La3MgSb2 (P-4m2)
functional: DFT (r2SCAN)
cell volume V: 191.5 Å³
number of formula units Z: 1

K2Ba2SCl4 (Pmm2)
functional: DFT (r2SCAN)
cell volume V: 858.1 Å³
number of formula units Z: 3

monoclinic Mo3WP6Sb2 (Cm)
functional: DFT (r2SCAN)
cell volume V: 394.2 Å³
number of formula units Z: 2

monoclinic Ag8SbP2 (C2/m)
functional: PET-MAD-S 1.6 (machine-learned potential)
cell volume V (Z = 2): 422.9 Å³

orthorhombic AlW8 (Immm)
functional: DFT (r2SCAN)
cell volume V: 284.8 Å³
number of formula units Z: 2

cubic Sm3LaN4 (Pm-3m)
functional: DFT (r2SCAN)
cell volume V (8 atoms): 133.9 Å³

tetragonal Cd2CaSrO4 (P4/mmm)
functional: DFT (PBE)
cell volume V (8 atoms): 125.8 Å³

orthorhombic nickel monogermanide (Pnma)
functional: PET-OMat-S (machine-learned potential)
cell volume V: 109.1 Å³
number of formula units Z: 4
volume per atom: 13.64 Å³

orthorhombic CsCrCl3 (cesium trichlorochromate(II)) (Cmcm)
functional: hybrid DFT (HSE06)
cell volume V: 595.6 Å³
number of atoms in the cell: 20

RuCo2NiRh2Al6 (Pmm2)
functional: HISS
cell volume V: 145.5 Å³
number of atoms in the cell: 12

rhombohedral Rh4Pt3Ir (R-3m)
functional: DFT (r2SCAN)
cell volume V (hexagonal axes, 24 atoms): 344.7 Å³
volume per atom: 14.36 Å³

tetragonal NaAgHI (P4mm)
functional: revPBE
cell volume V (4 atoms): 104.7 Å³

monoclinic V2NbLaSe5 (P21)
functional: r2SCAN+rVV10
cell volume V: 778.7 Å³
number of formula units Z: 4

Rb2Li2Zn2TeS3 (C2)
functional: MACE-MPA-0 (machine-learned potential)
cell volume V: 502.9 Å³
number of atoms in the cell: 20

InVO2 (C2/m)
functional: r2SCAN+U
cell volume V: 103.9 Å³
number of formula units Z: 2

wurtzite InN (P63mc)
functional: DFT (PBE)
cell volume V: 63.94 Å³
number of atoms in the cell: 4

cubic Ni6CdSrO8 (Pm-3)
functional: DFT (PBEsol)
cell volume V (Z = 1): 162.0 Å³

cubic Zn2RuLi (Fm-3m)
functional: DFT (r2SCAN)
cell volume V: 211.0 Å³
number of atoms in the cell: 16
volume per atom: 13.19 Å³

tetragonal TlLi2KCl4 (I422)
functional: r2SCAN+rVV10
cell volume V: 367.4 Å³
number of atoms in the cell: 16

L12 Ir3Sc (Pm-3m)
functional: DFT (LDA)
cell volume V: 57.77 Å³
number of formula units Z: 1

rhombohedral Mn3Mg3B4O12 (R3)
functional: PBE+U
cell volume V (hexagonal axes): 760.3 Å³
number of formula units Z: 3
volume per atom: 11.52 Å³

trigonal ZrTlNaCl6 (P-31c)
functional: r2SCAN+rVV10
cell volume V: 532.1 Å³
number of formula units Z: 2

Mn3FeCo4 (P4/mmm)
functional: r2SCAN+rVV10
cell volume V (Z = 1): 90.88 Å³

hexagonal GaHf6P2 (P-62m)
functional: DFT (r2SCAN)
cell volume V: 166.2 Å³
number of atoms in the cell: 9